DFT results

ScRhS in F-43m
functional: SCAN+rVV10
cell volume: 203.0 Å³
number of atoms in the cell: 12

ordered In0.75Ga0.25SbSe in Cm
functional: rVV10
cell volume: 801.5 Å³
number of atoms in the cell: 24

MoNb2CN2 in I4/mmm
functional: r2SCAN+D3(BJ)+SOC
cell volume (12 atoms): 127.4 Å³

In2Ga5N4As3 in Cm
functional: GGA-PBEsol
cell volume: 465.2 Å³
number of atoms in the cell: 28
volume per atom: 16.61 Å³

Li2Sr2Ca2Ge2Te4Se3 in P1
functional: r2SCAN+rVV10
cell volume (15 atoms): 412.5 Å³

Hg2SeTe in P3m1
functional: GGA-PBE
cell volume: 135.7 Å³
number of formula units Z: 1

Li3W2N5 in Cmc2_1
functional: r2SCAN+rVV10
cell volume (Z = 4): 494.0 Å³
volume per atom: 12.35 Å³

SnSi4Ge5 in R3m
functional: GFN1-xTB (tight binding)
cell volume (hexagonal axes): 720.2 Å³
number of formula units Z: 3

CuIn2Se3Br in P1
functional: MACE-MPA-0 (machine-learned potential)
cell volume (Z = 1): 204.0 Å³
volume per atom: 29.14 Å³

Au2ZnSiTe4 in I-4
functional: MACE-MPA-0 (machine-learned potential)
cell volume: 485.4 Å³
number of formula units Z: 2
volume per atom: 30.34 Å³

Pd12Cu6In in R-3
functional: r²SCAN
cell volume (hexagonal axes): 808.3 Å³
number of atoms in the cell: 57

Cd2HgTe3 in Cmc2_1
functional: HSEsol
cell volume (Z = 4): 816.5 Å³
volume per atom: 34.02 Å³

Fe2Co3Pt4 in C2/m
functional: SevenNet-0 (machine-learned potential)
cell volume: 241.6 Å³
number of atoms in the cell: 18

Li2SiSe3 in Imm2
functional: r²SCAN
cell volume: 272.5 Å³
number of atoms in the cell: 12

ordered Cd0.5Hg0.5S0.5Se0.5 in P3m1
functional: MACE-MPA-0 (machine-learned potential)
cell volume (4 atoms): 114.6 Å³

Pt2Ag5 in C2/m
functional: EAM (force field)
cell volume: 222.5 Å³
number of formula units Z: 2